Computed values

Task: estimate the r²SCAN result for Eu₂BN₂Br in R3̄m.
Answer: rms displacement at 298 K (Br, c) 0.109 Å and rms displacement at 298 K (Br, perpendicular to c) 0.124 Å

Q: What does r²SCAN give for WO3 in P-421m?
A: The electrons per atom (filled shells, W 5d) is 3.0, the band centre from the valence band top (filled shells, W 5d) is -4.56 eV, the electrons per atom (filled shells, O 2p) is 4.8 and the band centre from the valence band top (filled shells, O 2p) is -2.90 eV.

Q: What does r2SCAN+U give for NiSb2O6 in P321?
A: The electron mass (in the ab plane) is 0.25 m_e and the electron mass (along c) is 0.23 m_e.

Q: What does r2SCAN+rVV10 give for Ru(0001) [P6₃/mmc] on top of CaMg₂N₂(0001) [P3̄m1] (remark: this method failed a lab check: work of separation)?
A: The work of separation is 1.45 J/m².

Q: What does r²SCAN give for Rb2NaGdF6 in Fm-3m?
A: The effective density of valence states at 300 K is 2.6e+21 per cm³, the distance to the next valence band of its spin is 0.00 eV and the distance to the valence top of the other spin is 0.89 eV.

Q: What does BEEF-vdW give for CuAl in Pm3̄m ((001)-plane biaxial strain: +2.4%, cell clamped out of plane) (remark: without LO-TO splitting)?
A: The top optical phonon is 217 cm-1.

Q: What does r2SCAN+rVV10 give for Ti₂SeS₂ in C2/m?
A: The largest atomic moment is 0.47 μB, the magnetisation is 0.00 T, the size of the spin polarisation at Fermi level is 0.00 % and the lead of parallel spins over the best other order is -8 meV per magnetic atom.

Task: estimate the r²SCAN result for Zr₂TiGa in P4/mmm.
Answer: electrons per atom (filled shells, Zr 4d) 3.1, band centre from the Fermi level (filled shells, Zr 4d) -1.59 eV, electrons per atom (filled shells, Ti 3d) 2.8, band centre from the Fermi level (filled shells, Ti 3d) -1.28 eV, electrons per atom (filled shells, Ga 4s) 1.2 and band centre from the Fermi level (filled shells, Ga 4s) -6.70 eV

Q: What does r2SCAN+U give for CaMnF₆ in R3̄?
A: The energy of formation is -3.2 eV/atom.

Q: What does GGA-PBEsol give for Zn₅NiO₆ in C2/m (remark: without LO-TO splitting)?
A: The top optical phonon is 499 cm-1.

Task: estimate the GGA-PBEsol result for a (010) film of Mn5Fe (about 11 Å thick, with Cr for the outermost Mn) (remark: doubtful).
Answer: work function 5.1 eV

Task: estimate the revTPSS result for AuCuIn2O2Se2 in P-4m2 (on the lattice of AuCuBi2O2Se2).
Answer: density of states within about 0.2 eV of the Fermi level 0.313 states/eV per atom

Q: What does r²SCAN give for Zr₆MnSi₂ in P6̄2m?
A: The field gradient Vzz (Mn) is 2.58 ×10²¹ V/m², the field gradient's asymmetry (Mn) is 0.00, the quadrupole coupling size (Mn) is 20.6 MHz, the highest NQR line (Mn) is 6.17 MHz, the field gradient Vzz (Si) is 1.75 ×10²¹ V/m² and the field gradient's asymmetry (Si) is 0.00.

Q: What does r2SCAN+rVV10 give for the neutral Se vacancy (VSe) in InMo₃Se₃ in P6₃/m (Se-rich limit) (remark: ends as In on Se's site beside a vacancy of In)?
A: The unrelaxed formation energy is 3.42 eV.

Task: estimate the HSE result for HgZnCdSe₃ in Cc.
Answer: calculated smallest direct gap 1.097 eV

Q: What does GGA-PBEsol give for LiRh₂Mg in Fm3̄m?
A: The density of states within about 0.2 eV of the Fermi level is 1.090 states/eV per atom, the mean Fermi velocity is 3.693 10⁵ m/s, the shear modulus (Hill average) is 29.92 GPa, the Young's modulus (Hill average) is 82.68 GPa, the elastic constant C11 is 128.4 GPa and the elastic constant C12 is 110.3 GPa.